{"formula": "Cd₂Mg₅S₇", "sg": "R3m", "xc": "MACE-MPA-0 (machine-learned potential)", "volume of the conventional unit cell (hexagonal axes) [Å³]": 1011, "number of atoms in the cell": 42}
{"formula": "Cu₂Ni₄Sn₃Sb₃", "sg": "R32", "xc": "DFT (r2SCAN)", "unit cell volume (hexagonal axes, 36 atoms) [Å³]": 630.7}
{"formula": "CuAuInSn₂", "sg": "P3m1", "xc": "AM05", "unit cell volume [Å³]": 110.5, "number of formula units Z": 1, "volume per atom [Å³]": 22.11}
{"formula": "ZrNiSi", "sg": "C2/m", "xc": "DFT (r2SCAN)", "volume of the conventional unit cell (Z = 4) [Å³]": 179.2}
{"formula": "Zr₄CoNi", "sg": "I422", "xc": "HSE12", "unit cell volume [Å³]": 219.1, "number of atoms in the cell": 12}
{"formula": "ordered In₀.₅Al₀.₅Sb", "sg": "P3m1", "xc": "DFT (LDA)", "cell volume V (4 atoms) [Å³]": 122.5, "volume per atom [Å³]": 30.63}
{"formula": "Zr₃C₂P", "sg": "P6₃/mmc", "xc": "DFT (r2SCAN)", "unit cell volume (Z = 2) [Å³]": 178.6, "volume per atom [Å³]": 14.88}
{"formula": "CsNa₂Bi", "sg": "Fm3̄m", "xc": "DFT (LDA)", "unit cell volume [Å³]": 507.5, "number of formula units Z": 4, "volume per atom [Å³]": 31.72}
{"formula": "BaSnN₂", "sg": "I4̄2d", "xc": "mBEEF", "volume of the unit cell [Å³]": 300.5, "number of atoms in the cell": 16, "volume per atom [Å³]": 18.78}
{"formula": "Pb₃ZnSe₄", "sg": "R3̄m", "xc": "DFT-PBE", "cell volume V (hexagonal axes, 24 atoms) [Å³]": 651.1}
{"formula": "Sr₂MnWO₆", "sg": "P2₁/c", "xc": "r2SCAN+U", "unit cell volume [Å³]": 259.4, "number of atoms in the cell": 20}
{"formula": "CaFe₂Co₂", "sg": "I4/mmm", "xc": "DFT (r2SCAN)", "volume of the unit cell (10 atoms) [Å³]": 158.6}
{"formula": "YRu6P4", "sg": "P-6m2", "xc": "LAK", "volume of the conventional unit cell [Å³]": 157.9, "number of atoms in the cell": 11}
{"formula": "CaCu₂SiSe₄", "sg": "I4̄2m", "xc": "DFT (LDA)", "unit-cell volume (16 atoms) [Å³]": 351.0, "volume per atom [Å³]": 21.94}
{"formula": "AgZnInS₃", "sg": "P1", "xc": "DFT (LDA)", "conventional cell volume (6 atoms) [Å³]": 129.2, "volume per atom [Å³]": 21.54}
{"formula": "ordered SnS₀.₆Te₀.₄", "sg": "I4/mmm", "xc": "DFT (LDA)", "cell volume V (20 atoms) [Å³]": 522.9}
{"formula": "Fe₆PtPdMn₂", "sg": "P4mm", "xc": "DFT-PBEsol", "remark": "doubtful", "unit-cell volume (10 atoms) [Å³]": 117.4}
{"formula": "KNa₂SbS₄", "sg": "I4̄2m", "xc": "PET-OMat-S (machine-learned potential)", "volume of the unit cell (16 atoms) [Å³]": 417.4}
{"formula": "Li2VO2F", "sg": "C2/m", "xc": "r2SCAN+U", "cell volume V (24 atoms) [Å³]": 209.8, "volume per atom [Å³]": 8.740}
{"formula": "alpha-PbO2", "sg": "Pbcn", "xc": "optB88-vdW", "cell volume V [Å³]": 170.2, "number of formula units Z": 4}
{"formula": "Pd", "sg": "Fm-3m", "xc": "DFT-PBEsol", "unit cell volume (4 atoms) [Å³]": 58.11}
{"formula": "Ba3SrZr2S4Te4", "sg": "Amm2", "xc": "PET-OMat-S+D3(BJ) (machine-learned potential)", "unit cell volume (28 atoms) [Å³]": 852.3, "volume per atom [Å³]": 30.44}
{"formula": "Ni₅Pt₃", "sg": "I4̄m2", "xc": "DFT (r2SCAN)", "unit-cell volume [Å³]": 200.7, "number of atoms in the cell": 16}
{"formula": "Sc₂WFeOs₄B₂", "sg": "P4/mbm", "xc": "DFT (r2SCAN)", "unit cell volume [Å³]": 266.8, "number of formula units Z": 2, "volume per atom [Å³]": 13.34}